Calculated properties

formula	symmetry	theory	theoretical band gap [eV]
tetragonal Ir-Zn-Zr compound Ir2ZnZr	I4/mmm	HISS	0.00